Computed values

With DFT (PBE), we obtain for rhombohedral YFeO3 (yttrium orthoferrite) (#161) a cell volume (hexagonal axes, Z = 6) of 358.4 Å³.
Calculations on triclinic Cs6S11 (#1) with r²SCAN+rVV10 yield a cell volume (Z = 1) of 567.0 Å³.
With DFT (PBE), we obtain for orthorhombic SnGe (#51) a cell volume of 120.5 Å³, a number of formula units Z of 2 and a volume per atom of 30.13 Å³.
With MACE-MPA-0 (machine-learned potential), we obtain for orthorhombic HfZr3Ti2N6 (#38) a cell volume of 274.0 Å³ and a number of formula units Z of 2.
Calculations on CsCl-type ScCd with PET-MAD-S 1.6 (machine-learned potential) yield a cell volume of 44.08 Å³, a number of formula units Z of 1 and a volume per atom of 22.04 Å³.
Calculations on rhombohedral Hf2Ta2C3 (#166) with r2SCAN meta-GGA yield a cell volume (hexagonal axes, 21 atoms) of 274.1 Å³.
With DFT (PBEsol), we obtain for orthorhombic Hf3TaSiGe (#39) a cell volume (Z = 4) of 426.3 Å³.
Calculations on Pd2Ga2Al (P-3m1) with r2SCAN meta-GGA yield a cell volume (Z = 1) of 80.10 Å³.
With r2SCAN meta-GGA, we obtain for TaMo3 (Immm) a cell volume (Z = 2) of 128.9 Å³.
Calculations on monoclinic WPtS4 (#10) with PBE+D3(BJ) yield a cell volume of 109.7 Å³, a number of atoms in the cell of 6 and a volume per atom of 18.28 Å³.
With DFT (PBE), we obtain for tetragonal Sr2TiRuO6 (#123) a cell volume of 123.6 Å³ and a number of atoms in the cell of 10.
With r2SCAN meta-GGA, we obtain for orthorhombic W3Be2B2 (#71) a cell volume of 141.8 Å³, a number of formula units Z of 2 and a volume per atom of 10.13 Å³.